First-principles data

compound & space group & method & remark & result \\
\hline
RbK2Cu3P2 & R-3m & PBEsol & - & cell volume (hexagonal axes, 24 atoms) 550.2 Å³; volume per atom 22.93 Å³ \\
CaSb2O4 & C2/m & r2SCAN+rVV10 & - & cell volume V 458.3 Å³; number of atoms in the cell 28 \\
Ti$_{10}$C$_{9}$Sb$_{2}$ & R-3m & r2SCAN & - & cell volume V (hexagonal axes, 63 atoms) 774.9 Å³ \\
bismuth antimonide (BiSb) & R3m & PBEsol+D3(BJ) & - & volume of the unit cell (hexagonal axes, Z = 3) 187.0 Å³ \\
Ag$_{3}$Cu$_{2}$ & R-3m & PET-OMat-S (machine-learned potential) & - & cell volume (hexagonal axes) 233.4 Å³; number of formula units Z 3 \\
MnCo2Fe9 & P4/mmm & HSE03 & doubtful: the cell isn't fully relaxed & volume of the unit cell (Z = 1) 153.1 Å³ \\
PbRuO$_{3}$ & P6$_{3}$mc & r2SCAN & - & cell volume 149.8 Å³; number of atoms in the cell 10; volume per atom 14.98 Å³ \\
Ba$_{2}$TaSnO$_{6}$ & Fm-3m & MACE-MPA-0 (machine-learned potential) & - & cell volume (40 atoms) 615.0 Å³ \\
Cs$_{2}$Li$_{2}$SeTe & P4mm & PBEsol & - & volume of the unit cell 185.4 Å³; number of atoms in the cell 6; volume per atom 30.89 Å³ \\
Ag$_{2}$BaS$_{2}$ & P-3m1 & r2SCAN & - & conventional cell volume 120.5 Å³; number of formula units Z 1; volume per atom 24.11 Å³ \\
cobalt digermanide (CoGe$_{2}$) & P-62m & PBEsol & - & cell volume (9 atoms) 124.1 Å³ \\
half-Heusler TaIrGe & - & r2SCAN+D4 & - & volume of the conventional unit cell (Z = 4) 213.0 Å³ \\